First-principles data

1. orthorhombic K3NbO(AsO4)2 in Pnma: r²SCAN energy separation ΔE to the next valence band 0.00 eV
2. orthorhombic Zn2PtO4 in Imma: r²SCAN energy separation ΔE to the next valence band 0.28 eV
3. orthorhombic Ba4GaTaO8 in Cmmm: r²SCAN energy separation ΔE to the next valence band 0.00 eV
4. rhombohedral CaYAsS in R3m: r²SCAN energy separation ΔE to the next valence band 0.00 eV
5. Nb2TeO8 in C2/m: r²SCAN energy separation ΔE to the next valence band 0.02 eV
6. tetragonal Ag4IBrCl2 in I-4: r2SCAN+rVV10 energy separation ΔE to the next valence band 0.00 eV
7. monoclinic BaSnSiS4 in P21/m: r2SCAN+rVV10 energy separation ΔE to the next valence band 0.35 eV
8. trigonal YZrSbO6 in P-31c: r²SCAN energy separation ΔE to the next valence band 0.00 eV